Computed values

PBEsol predicts that L12 InSc3 has a lowest optical phonon at the zone centre (negative if imaginary) of 143.9 cm⁻¹, a mean linear thermal expansion coefficient at 300 K of 12.10 10⁻⁶/K, a mean Grüneisen parameter at 300 K of 1.292, a heat capacity at constant pressure at 300 K of 101.12 J/(mol K) and an entropy at 298.15 K of 145.40 J/(mol K).
PET-OMAD-S (machine-learned potential) predicts that GaAl2As3 (space group I-4m2) has a lowest optical phonon at the zone centre (negative if imaginary) of 75.72 cm⁻¹, a mean linear thermal expansion coefficient at 300 K of 4.615 10⁻⁶/K, a mean Grüneisen parameter at 300 K of 0.557, a heat capacity at constant pressure at 300 K of 135.66 J/(mol K) and an entropy at 298.15 K of 180.66 J/(mol K).
PBEsol gives L10 CdPt a lowest optical phonon at the zone centre (negative if imaginary) of 128.2 cm⁻¹, a mean linear thermal expansion coefficient at 300 K of 12.28 10⁻⁶/K, a thermal expansion coefficient across the c axis at 300 K of 12.57 10⁻⁶/K, a thermal expansion coefficient along the c axis at 300 K of 11.71 10⁻⁶/K, a mean Grüneisen parameter at 300 K of 2.576 and a heat capacity at constant pressure at 300 K of 50.24 J/(mol K).
PET-OMAD-S (machine-learned potential) predicts that KRh2P2 (space group I4/mmm) has a lowest optical phonon at the zone centre (negative if imaginary) of 109.9 cm⁻¹, a mean linear thermal expansion coefficient at 300 K of 16.85 10⁻⁶/K, a mean Grüneisen parameter at 300 K of 1.180, a heat capacity at constant pressure at 300 K of 114.60 J/(mol K) and an entropy at 298.15 K of 143.60 J/(mol K).